First-principles data

According to AM05, ScZr₃Al₂ (space group P-4m2) has a theoretical E_g of 0.00 eV.
According to PBEsol, Co₂₁Si₂C₆ (space group Fm-3m) has a theoretical E_g of 0.00 eV.